Computed values

At the derived from AMSET without the carriers' screening of phonons (r2SCAN's bands fitted to HSE06's, with spin-orbit coupling), and from the phonons' Boltzmann equation (r2SCAN+rVV10) level, Zn3BeTe4 in P-43m shows a maximum p-type thermoelectric figure of merit at 900 K (κL scaled from 300 K) of 0.32.